Computed values

crystal; space group; case; functional; remark; result
WSi; Pm-3m; on the lattice of RuSi; WC; -; "DOS near EF (about ±0.2 eV) 0.948 states/eV per atom; Fermi-surface average of vF 5.341 10⁵ m/s"
B2 YIn; Pm-3m; -; LDA; -; "DOS near EF (about ±0.2 eV) 0.460 states/eV per atom; Fermi-surface average of vF 4.043 10⁵ m/s"
hcp Cd; #194; +1.6% [0001] uniaxial strain, lateral dimensions fixed; PBE; -; "DOS near EF (about ±0.2 eV) 0.250 states/eV per atom; Fermi-surface average of vF 13.39 10⁵ m/s; Drude ħω_p (rms average over x, y and z) 7.728 eV; basal-plane Drude plasma energy ħω_p 7.686 eV; Drude plasma frequency for light polarized along c 7.810 eV; orientationally averaged ρλ figure of merit 12.28 10⁻¹⁶ Ω m²"
Bi2Cs; #227; -; PBEsol; doubtful; DOS near EF (about ±0.2 eV) 0.335 states/eV per atom
AlB2-type B2Sc; -; under +0.75% shear between [11-20] and [1-100]; WC; -; "DOS near EF (about ±0.2 eV) 0.307 states/eV per atom; Fermi-surface average of vF 6.031 10⁵ m/s"
hcp Mg; -; -; LDA; -; "DOS near EF (about ±0.2 eV) 0.397 states/eV per atom; Fermi-surface average of vF 9.283 10⁵ m/s"
B1 SY; -; -; rev-vdW-DF2; -; "DOS near EF (about ±0.2 eV) 0.447 states/eV per atom; Fermi-surface average of vF 8.868 10⁵ m/s"
CaCdSn2; #123; +1.2% (001) biaxial strain; PBE+SOC; -; DOS near EF (about ±0.2 eV) 0.415 states/eV per atom
antifluorite Mg2Sn; -; -; LDA; -; DOS near EF (about ±0.2 eV) 0.073 states/eV per atom
Cu2PtRh; #119; in the PtAgCu2 lattice; PBE; -; "DOS near EF (about ±0.2 eV) 1.149 states/eV per atom; Fermi-surface average of vF 1.936 10⁵ m/s; spin polarization around the Fermi energy -28.70 %; highest spin moment of any atom 0.568 Bohr magnetons"
CaSb2Zn2; #164; -1% (0001) biaxial strain; optB86b-vdW; -; "DOS near EF (about ±0.2 eV) 0.035 states/eV per atom; elastic strain energy 1.481 meV/atom; average in-plane normal stress (+ tensile, − compressive) -0.994 GPa"
Al4Sr; #139; -; PBEsol; doubtful; DOS near EF (about ±0.2 eV) 0.240 states/eV per atom